| crystal | symmetry | method | result |
|---|---|---|---|
| ZrMoN2 | P-6m2 | PET-OMat-S (machine-learned potential) | volume of the unit cell 43.78 Å³; number of atoms in the cell 4 |
| tetragonal Li2U4O13 | I4/mmm | r²SCAN+U | volume of the conventional unit cell (Z = 2) 597.7 Å³ |
| Ni2SeS | P-6m2 | PBE | volume of the conventional unit cell (4 atoms) 57.92 Å³ |
| orthorhombic InGa3Al2Sb6 | Pmm2 | PET-OMAD-S+D3(BJ) (machine-learned potential) | volume of the unit cell 343.8 Å³; number of atoms in the cell 12 |
| orthorhombic Ba4NiAgO8 | Cmmm | PBEsol | volume of the conventional unit cell (28 atoms) 418.4 Å³ |
| orthorhombic CsErZnSe3 | Cmcm | revPBE+D3 | conventional cell volume 694.3 Å³; number of formula units Z 4; volume per atom 28.93 Å³ |
| pucherite (BiVO4) | - | r²SCAN+rVV10 | volume of the conventional unit cell (24 atoms) 314.2 Å³ |
| triclinic HfZrV2S8 | P1 | PBEsol | cell volume V 209.2 Å³; number of formula units Z 1 |
| orthorhombic Bi2ZnO4 | Pbcn | r²SCAN+D4 | cell volume V 449.4 Å³; number of formula units Z 4; volume per atom 16.05 Å³ |
| IrNi3Si2 | P-3m1 | PBE | cell volume V 70.03 Å³; number of atoms in the cell 6 |
| monoclinic LiVO3 | P21/c | r²SCAN+U | unit-cell volume (Z = 8) 466.4 Å³ |
| Dy3AlN | Pm-3m | PBEsol | unit-cell volume 105.6 Å³; number of formula units Z 1 |
| trigonal Zr(SeO3)2 | P-3 | r²SCAN | cell volume (9 atoms) 144.6 Å³; volume per atom 16.07 Å³ |
| A15 Ta3Au | Pm-3n | EAM (force field) | unit cell volume 151.6 Å³; number of atoms in the cell 8; volume per atom 18.95 Å³ |
| In2AlN2Sb | P3m1 | PET-OMAD-S (machine-learned potential) | unit-cell volume (12 atoms) 220.5 Å³ |
| hexagonal ZnWN2 | P-6m2 | B3LYP | volume of the conventional unit cell (Z = 1) 47.08 Å³ |